Simulation summary

Formula	Space group	Functional	Lowest zone-center optical mode frequency found in either magnetic configuration [cm-1]	Spin-phonon frequency shift Δω at Γ [cm-1]
orthorhombic BaY₂NiO₅	Immm	r²SCAN+U	43	63